DFT results

Formula, Symmetry, System, Theory, Remark, Result
HoMn2, P63/mmc, -, r2SCAN, -, mean Bader effective charge Q_B of Ho 1.26 e; mean Bader effective charge Q_B of Mn -0.63 e
monoclinic AlLiNaF₅, #15, -, HSE06, -, calculated E_g 9.43 eV
triclinic C₁₆H₆F₁₀N₂, #2, -, r2SCAN+rVV10 shifted to the HSE06 gap, -, RI at 589 nm (vibration direction 24° from a) 1.49; principal refractive index at 589 nm (axis inclined 31° to c) 1.79; RI at 589 nm (vibration direction 37° from b) 2.07
tetragonal SnMgAg₂Se₄, #82, Se vacancy (VSe), r2SCAN+rVV10 with HSE06 band edges, further charges may be stable, (1+/2+) CTL above the VBM 0.24 eV; (1+/2+) CTL below the CBM 1.06 eV; (0/1+) CTL above the VBM 0.26 eV; (0/1+) CTL below the CBM 1.05 eV
hexagonal Al₁₄Co₃Y₂, #194, -, r2SCAN, -, elastic stiffness constant C11 215 GPa; elastic stiffness constant C12 69.4 GPa; elastic stiffness constant C13 66.2 GPa; elastic stiffness constant C33 222 GPa; elastic stiffness constant C44 92.3 GPa
cubic BiRhTh, #216, -, r2SCAN+rVV10, -, calculated direct-gap volume deformation potential a_V -6.75 eV; bulk modulus −V(∂P/∂V) 116 GPa
CaSc2Te4, Pnma, -, r2SCAN, -, calculated E_g^dir 0.73 eV
monoclinic TaSrON₂, #12, -, r2SCAN, -, elastic stiffness constant C11 246 GPa; elastic stiffness constant C12 103 GPa; elastic stiffness constant C13 79.6 GPa; elastic stiffness constant C22 172 GPa; elastic stiffness constant C23 86.7 GPa; elastic stiffness constant C33 175 GPa
monoclinic Au₄MgBa₈, #12, -, r2SCAN, "metallic, and in good metals electrons carry most of the heat", Pugh's ratio B/G 2.19; longitudinal sound velocity v_L 2.22 km/s; transverse sound velocity 1.18 km/s; Debye-averaged speed of sound 1.32 km/s; T_D 111 K; lower limit of lattice thermal conductivity 0.20 W m⁻¹ K⁻¹
Ag₄Zr, -, "(110) thin film, about 14 Å thick ({210} on the underlying cubic axes)", HSE06, -, D(E) averaged from about 0.2 eV below to about 0.2 eV above E_F 0.287 states/eV per atom
tetragonal SiS₂, #122, native Si interstitial (Siᵢ), r2SCAN with HSE06 band edges, -, (3+/4+) CTL above the VBM 0.27 eV; (3+/4+) CTL below the CBM 3.93 eV; (2+/3+) CTL above the VBM 0.29 eV; (2+/3+) CTL below the CBM 3.91 eV; (0/2+) CTL above the VBM 2.07 eV; (0/2+) CTL below the CBM 2.13 eV
Sn3Se4, R-3m, -, r2SCAN+rVV10, -, ρ_calc 6.03 g/cm3; formation energy ΔE_cp relative to the most competing phases 39 meV atom⁻¹; atomization energy per atom 3.45 eV/atom; density of states at the Fermi level 0.35 per eV per atom
triclinic Pr₅C₂Br₈, #2, -, HSE06, 4f levels left out, calculated E_g 0.71 eV
triclinic BaP₈, #2, -, r2SCAN, -, highest polar longitudinal optical phonon frequency 473 cm-1
orthorhombic Nb₂Ni₄O₉, #52, -, r2SCAN+U, -, ΔH_f -2.07 eV/atom
D022 Pd₃Nb, -, "Hf incorporated on the Nb sublattice (HfNb), 1 in 9", HSE06, -, D(E) averaged from about 0.4 eV below to about 0.4 eV above E_F 0.330 states/eV per atom